Compound; Space group; Case; Theory; Result
langasite-type NbAl3Ca3Si2O14; -; element: Ca; r2SCAN, harmonic; "zero-point energy (ZPE) calculated with r2SCAN 82.4 meV per atom; lattice vibrational entropy (r2SCAN, T = 298 K) 382 J/(mol K); centroid of the Ca-projected phonon DOS calculated with r2SCAN 193 1/cm; Ca-sublattice mean force constant at the r2SCAN level 108 N/m; single-axis r.m.s. atomic displacement √⟨u²⟩ of Ca at T = 0 K (r2SCAN meta-GGA) 0.0518 Å; single-axis r.m.s. atomic displacement √⟨u²⟩ of Ca at T = 298 K (r2SCAN meta-GGA) 0.097 Å"
Al18In17BP36; Pm, monoclinic; element: B; r2SCAN, harmonic; "zero-point energy (ZPE) calculated with r2SCAN 48.7 meV per atom; lattice vibrational entropy (r2SCAN, T = 298 K) 1829 J/(mol K); centroid of the B-projected phonon DOS calculated with r2SCAN 489 1/cm; B-sublattice mean force constant at the r2SCAN level 160 N/m"